Simulation summary

With HSE, we obtain for the (102) surface plane of tetragonal Ag2AlBSe4 (space group I-4, tetragonal) (Se termination above Ag2AlBSe, from the bulk band edges) a surface EA of 3.80 eV.